Silicon-site vanadium in a-Na$_{22.22}$O$_{55.56}$Si$_{22.22}$ (site-averaged) was studied in HSE06 hybrid DFT (remark: this method failed its lab check; a learned potential made the glass; HSE06 spreads holes too much in silica), where its effective electron–electron correlation energy U (charge state 0) equals 2.05 eV and its effective electron–electron correlation energy U (charge state -1) equals 1.70 eV.